When CaAgZnSi2 (I-4m2) is calculated with HISS, the unit cell volume (Z = 2) is 185.5 Å³ and the volume per atom is 18.55 Å³.
When HfNbN$_{2}$ (P4/mmm, tetragonal) is calculated with DFT (PBE), the unit cell volume (Z = 1) is 44.65 Å³.
When Ca$_{3}$WO$_{6}$ (R$\bar{3}$, rhombohedral) is calculated with DFT (PBEsol), the unit cell volume (hexagonal axes, 60 atoms) is 821.8 Å³.
When CrFeNi$_{2}$ (P4mm, tetragonal) is calculated with r2SCAN meta-GGA (remark: doubtful), the unit cell volume is 43.73 Å³ and the number of atoms in the cell is 4.
When Cs$_{2}$PtP$_{2}$ (Cmcm, orthorhombic) is calculated with DFT (PBE), the unit cell volume is 664.4 Å³ and the number of formula units Z is 4.
We ran PET-OMat-S (machine-learned potential) on LaScNiCu (Amm2, orthorhombic) and found that its unit cell volume (8 atoms) is 164.4 Å³.
We ran r2SCAN meta-GGA on CoSc2VN4 (P-1) and found that its unit cell volume is 158.2 Å³ and its number of atoms in the cell is 16.
We ran revTPSS on GaBAs$_{2}$ (R3m, rhombohedral) and found that its unit cell volume (hexagonal axes) is 433.3 Å³ and its number of formula units Z is 6.
We ran r2SCAN+rVV10 on Bi$_{8}$PdGe$_{7}$Se$_{20}$ (Cm, monoclinic) and found that its unit cell volume is 1854 Å³, its number of atoms in the cell is 72 and its volume per atom is 25.75 Å³.
When Ga5BP6 (Cm) is calculated with GFN1-xTB (tight binding), the unit cell volume is 493.8 Å³ and the number of formula units Z is 2.
We ran r2SCAN meta-GGA on SrAg3Au (Cmcm) and found that its unit cell volume (Z = 4) is 457.0 Å³.
We ran r2SCAN+rVV10 on Ba3WO5Cl2 (Imm2) and found that its unit cell volume (22 atoms) is 438.0 Å³.
We ran MACE-MPA-0 (machine-learned potential) on Li$_{3}$Zn (Fm$\bar{3}$m, cubic) and found that its unit cell volume (Z = 4) is 266.7 Å³.
When RbKAuP (Ama2, orthorhombic) is calculated with r2SCAN meta-GGA, the unit cell volume is 475.9 Å³, the number of formula units Z is 4 and the volume per atom is 29.74 Å³.
When K$_{2}$Mn$_{7}$Fe$_{4}$O$_{20}$(OH)$_{2}$ (P$\bar{1}$, triclinic) is calculated with r2SCAN+U, the unit cell volume (Z = 2) is 753.3 Å³ and the volume per atom is 10.18 Å³.
When HfSb (P6$_{3}$/mmc, hexagonal) is calculated with DFT (PBEsol), the unit cell volume (8 atoms) is 188.4 Å³.